{"compound": "cubic PdAuZnIn", "space_group": "F-43m, #216", "method": "DFT (r2SCAN)", "states at the Fermi level per eV per atom of its element (Pd 4d)": 0.19, "states at the Fermi level per eV per atom of its element (Au 5d)": 0.070, "states at the Fermi level per eV per atom of its element (Zn 3d)": 0.006, "states at the Fermi level per eV per atom of its element (In 5s)": 0.086, "states at the Fermi level per eV per atom of its element (In 5p)": 0.39}
{"compound": "orthorhombic BaMgSnSb2", "space_group": "Cmc21, #36", "method": "r2SCAN+rVV10", "states at the Fermi level per eV per atom of its element (Ba 5d)": 0.084, "states at the Fermi level per eV per atom of its element (Sn 5s)": 0.036, "states at the Fermi level per eV per atom of its element (Sn 5p)": 0.12, "states at the Fermi level per eV per atom of its element (Sb 5s)": 0.012, "states at the Fermi level per eV per atom of its element (Sb 5p)": 0.062}
{"compound": "Ti2Pt2Cu2InAl", "space_group": "P-4m2", "method": "DFT (r2SCAN)", "states at the Fermi level per eV per atom of its element (Ti 3d)": 0.96, "states at the Fermi level per eV per atom of its element (Pt 5d)": 0.21, "states at the Fermi level per eV per atom of its element (Cu 3d)": 0.15, "states at the Fermi level per eV per atom of its element (In 5s)": 0.009, "states at the Fermi level per eV per atom of its element (In 5p)": 0.14, "states at the Fermi level per eV per atom of its element (Al 3p)": 0.28}
{"compound": "trigonal Sr3Cu2FeO9", "space_group": "P-3m1, #164", "method": "DFT (r2SCAN)", "states at the Fermi level per eV per atom of its element (Sr 4d)": 0.033, "states at the Fermi level per eV per atom of its element (Cu 3d)": 0.17, "states at the Fermi level per eV per atom of its element (Fe 3d)": 0.031, "states at the Fermi level per eV per atom of its element (O 2p)": 0.67}
{"compound": "tetragonal Zr3Pd2Cu", "space_group": "P4/mmm, #123", "method": "DFT (r2SCAN)", "states at the Fermi level per eV per atom of its element (Zr 4d)": 1.48, "states at the Fermi level per eV per atom of its element (Pd 4d)": 0.38, "states at the Fermi level per eV per atom of its element (Cu 3d)": 0.23}
{"compound": "monoclinic Ac4AuI5", "space_group": "C2/m, #12", "method": "r2SCAN+rVV10", "states at the Fermi level per eV per atom of its element (Au 5d)": 0.090, "states at the Fermi level per eV per atom of its element (Ac 6d)": 0.74, "states at the Fermi level per eV per atom of its element (Ac 5f)": 0.054, "states at the Fermi level per eV per atom of its element (I 5p)": 0.032}
{"compound": "La2IrPd3As4", "space_group": "P-4m2", "method": "DFT (r2SCAN)", "states at the Fermi level per eV per atom of its element (La 5d)": 0.34, "states at the Fermi level per eV per atom of its element (La 4f)": 0.070, "states at the Fermi level per eV per atom of its element (Ir 5d)": 0.79, "states at the Fermi level per eV per atom of its element (Pd 4d)": 0.20, "states at the Fermi level per eV per atom of its element (As 4s)": 0.025, "states at the Fermi level per eV per atom of its element (As 4p)": 0.24}
{"compound": "monoclinic Sr2Zn2Si", "space_group": "C2/m, #12", "method": "DFT (r2SCAN)", "states at the Fermi level per eV per atom of its element (Sr 4d)": 0.59, "states at the Fermi level per eV per atom of its element (Zn 3d)": 0.005, "states at the Fermi level per eV per atom of its element (Si 3p)": 0.19}